Calculated properties

## orthorhombic AlZn2AgS4 (space group #31)
HSE06+D3 results
net magnetic moment: 0.00 μB/formula unit

## tetragonal GaCuRbN2 (space group #115)
LDA results
remark: another spin order may be lower
net magnetic moment: 0.95 μB/formula unit

## tetragonal Bi2Mn2LiRb (space group #129)
r2SCAN+rVV10 results
net magnetic moment: 0.00 μB/formula unit

## trigonal Dy5Na3Cl18 (space group #143)
r²SCAN results
remark: 4f moments left out
net magnetic moment: 0.00 μB/formula unit